Simulation summary

* NiIr2 (Immm), (110) surface: RPBE (remark: on (110), next to Ir and Ni) DFT-RPBE N₂ dissociation barrier relative to the adsorbed molecule 2.70 eV, DFT-RPBE N₂ dissociation barrier starting from the gas-phase molecule 2.44 eV, DFT-RPBE energy of side-by-side N₂ dissociation products 0.40 eV, E_TS for N₂ dissociation in RPBE 2.44 eV